DFT results

According to DFT-LDA, iron at the rhodium position (Fe_{Rh}) in GaRhV6 (Pm-3) (1/4 substitution) has a N(E) within ~0.4 eV of EF of 1.099 states/eV per atom.
At the PBEsol+DMFT level, germanium at the palladium position (Ge_{Pd}) in L12 Pd3V (1/24 substitution) shows a largest lasting magnetic moment of any d shell in the paramagnetic regime of 2.141 Bohr magnetons and a maximum equal-time d-shell moment of 2.646 Bohr magnetons.
At the r²SCAN+SOC level, indium at the germanium position (In_{Ge}) (site 2 of 2) in Ga2Zn3Ge3N8 (Cmm2) (1/6 substitution) shows a substitution energy E_sub of 1.27 eV.
According to r²SCAN shifted to the HSE06 gap, LiCsN2H4S2O6 (P-1) has an E_onset (direct absorption, α = 1/μm) of 7.95 eV, a calculated optical absorption onset relative to Eg of 0.68 eV, an E_onset (direct absorption, α = 10/μm) of 9.05 eV, a direct absorption coefficient at 589 nm of 0.00 per μm and an ideal solar cell efficiency for a 0.5 μm thick absorber with direct absorption only of 0.0 %.
According to r²SCAN+rVV10, Zr4CTe5 (C2/m) has a spectral position of the reflectivity minimum of 420 nm and a reflectance at the dip of 35 %.
At the DFT (r2SCAN) level, a Si2CN4(100) slab (Aea2) shows a r2SCAN E_ads(CH4, molecular) of -0.10 eV.
According to r²SCAN+rVV10, Ga3CoNa4O8 (R-3m) has an enthalpy of formation of -1.98 eV/atom.
At the DFT (r2SCAN) level, ScMnFeC2 (I-4m2) shows an absolute value of the nuclear quadrupole coupling constant of manganese of 20.5 MHz, a Mn NQR frequency ν_NQR (highest line) of 6.16 MHz, a principal component of the electric field gradient at the iron site of 1.91 ×10²¹ V/m², an iron electric field gradient (EFG) asymmetry parameter of 0.00, a principal component of the electric field gradient at the carbon site of 2.02 ×10²¹ V/m² and a carbon electric field gradient (EFG) asymmetry parameter of 0.19.